DFT results

Q: What does r2SCAN+rVV10 give for Rb2CuTaS4 in Fddd, No. 70?
A: The 1D u_rms(Rb) at 298 K is 0.157 Å, the 1D u_rms(Cu) at 298 K is 0.143 Å, the 1D u_rms(Ta) at 298 K is 0.109 Å and the 1D u_rms(S) at 298 K is 0.140 Å.

Task: estimate the DFT (r2SCAN) result for FePd5 in P-62m, No. 189.
Answer: 1D u_rms(Fe) at 298 K 0.090 Å and 1D u_rms(Pd) at 298 K 0.076 Å

Task: estimate the DFT (r2SCAN) result for TbBi2O4Cl in P4/mmm, No. 123.
Answer: 1D u_rms(Tb) at 298 K 0.076 Å, 1D u_rms(Bi) at 298 K 0.075 Å, 1D u_rms(O) at 298 K 0.084 Å and 1D u_rms(Cl) at 298 K 0.132 Å

Task: estimate the r2SCAN+rVV10 result for Cs3As2Cl9 in P-3m1, No. 164.
Answer: 1D u_rms(Cs) at 298 K 0.164 Å, 1D u_rms(As) at 298 K 0.128 Å and 1D u_rms(Cl) at 298 K 0.160 Å

Task: estimate the DFT (r2SCAN) result for Cs3Al2F9 in P63/mmc.
Answer: 1D u_rms(Cs) at 298 K 0.144 Å, 1D u_rms(Al) at 298 K 0.116 Å and 1D u_rms(F) at 298 K 0.139 Å